DFT results

According to MACE-MPA-0 (machine-learned potential), V4Ni2P3 [Amm2] has a volume of 11.9 Å³/atom.
According to rVV10, Zr₃TaSe₈ [R-3m] has an elastic constant C33 of 42.67 GPa, an elastic constant C44 of 4.25 GPa and a Poisson's ratio (Hill average) of 0.303.
At the r2SCAN meta-GGA level, La₄Mg₅Co₂ [P2/m] shows an electrons per atom (filled shells, La 5d) of 2.7, a band centre from the Fermi level (filled shells, La 5d) of -1.64 eV, an electrons per atom (filled shells, La 4f) of 0.2, a band centre from the Fermi level (filled shells, La 4f) of -1.17 eV, an electrons per atom (filled shells, Co 3d) of 8.0 and a band centre from the Fermi level (filled shells, Co 3d) of -1.38 eV.
At the HSE06 hybrid DFT level, Sc₄AuAg₂In [R-3m] shows an energy of formation of -0.52 eV/atom.
According to r²SCAN+rVV10, Sc2IrGa8 [P4/mmm] has a bulk modulus of 100 GPa.
According to r²SCAN+rVV10, Cs₃Hg₂PaSe₆ [C2/m] has a mean Bader basin volume (Cs) of 37.6 Å³, a mean Bader basin volume (Hg) of 27.7 Å³, a mean Bader basin volume (Pa) of 20.4 Å³ and a mean Bader basin volume (Se) of 36.2 Å³.
At the r²SCAN+U level, NbVO4 [P2/c] shows a rms displacement along one axis at 0 K (Nb) of 0.032 Å, a rms displacement along one axis at 0 K (V) of 0.038 Å and a rms displacement along one axis at 0 K (O) of 0.054 Å.
At the LAK level, the (001) surface of CaPb4S5 [Immm] (10.4 Å film) shows a surface electron affinity of 3.53 eV.
At the r²SCANh level, CaSn₃S₄ [R3] shows a theoretical least direct gap of 1.65 eV, a theoretical band gap with spin-orbit coupling of 1.53 eV, a density of 4.26 g/cm³ and an energy above competing phases of 60 meV/atom.
According to r²SCAN+rVV10, CuMnInSe₃ [Cm] has an electron mass (along b) of 0.15 m_e, an electron mass (at 20° from [10−1]) of 0.16 m_e and an electron mass (at 27° from the normal to the bc plane) of 0.19 m_e.
According to r2SCAN meta-GGA, Sc₂MnPd [P4/mmm] has a wavelength (dip in reflectance) of 420 nm and a reflectance (dip in reflectance) of 31 %.
According to r2SCAN meta-GGA, tetragonal NaBH₄ [P4₂/nmc] has a mean on site force constant (Na) of 26 N/m, a mean on site force constant (B) of 502 N/m and a mean on site force constant (H) of 143 N/m.
At the TASK level, Hf2ZrNbS8 [Pm] shows a density of states within about 0.4 eV of the Fermi level of 0.282 states/eV per atom.
According to r²SCAN+U, KCaPuCl₆ [P-31c] has an other spins edge below the valence band top of 1.90 eV and an other spins edge above the conduction band bottom of 1.67 eV.
At the r²SCAN+rVV10 level, Rb₂S₂ [P-62m] shows a bulk over shear modulus of 2.36, a longitudinal sound speed of 3.26 km/s, a transverse sound speed of 1.70 km/s, a mean sound speed of 1.90 km/s, a Debye temperature of 175 K and a minimum lattice thermal conductivity of 0.35 W/(m K).
At the HSE06 + spin-orbit coupling level, hole carriers in Ag₄TiSe₄ [I-42m] shows a highest power factor over relaxation time (300 K) of 9.8 ×10¹⁰ W/(m K² s), a highest power factor over relaxation time (600 K) of 27 ×10¹⁰ W/(m K² s) and a highest power factor over relaxation time (900 K) of 43 ×10¹⁰ W/(m K² s).
According to r2SCAN meta-GGA, ZrPtCu₄ [F-43m] has a colour CIELAB (L*) of 79, a colour CIELAB (a*) of -7, a colour CIELAB (b*) of 2 and a colour CIELAB (C*) of 8.
According to r²SCAN+rVV10, fluorite CdF2 [Fm-3m] has an energy of formation of -2.53 eV/atom. When CdF2 (Fm-3m) is measured, the formation enthalpy is -700.4 kJ/mol (298 K, fluorine bomb calorimetry).
At the HSE06 hybrid DFT level, LaScCu2O4 [P-3m1] shows a density of 5.000 g/cm³, a mean distance to the nearest neighbour of 1.941 Å, a lattice constant a of 3.545 Å, a lattice constant c of 11.44 Å and a mean distance from the Sc site to its 6 nearest neighbours of 2.232 Å.
According to r²SCAN with HSE06 band edges, the point defect V_{Ag} in LaAg₃P₂S₈ [C2/c] (site 8f at 0.15 0.11 0.77, in the growth that favours it most) (remark: further charges may be stable) has a formation energy with Fermi level at valence band top (charge -1) of 1.08 eV.
According to r²SCAN with HSE06 band edges, the point defect V_{Si} in bridgmanite (MgSiO₃) [Pnma] (in the growth that favours it most) has a formation energy with Fermi level in mid gap of -0.76 eV.
According to DFT (PBEsol), Lu₃O₄Br [P4/mmm] (remark: doubtful) has a hole mass (harmonic mean over directions) of 1.155 m_e.
At the r2SCAN meta-GGA level, ordered In₁.₅Al₀.₅F₃ [Fmmm] shows an energy of formation of -2.56 eV/atom.
According to r2SCAN meta-GGA, La₃PdGa₃Ge₂ [P-62m] has a nearest neighbours (Pd–Ga) of 2.75 Å, a nearest neighbours (Ga–Ge) of 2.93 Å and a nearest neighbours (La–Pd) of 2.99 Å.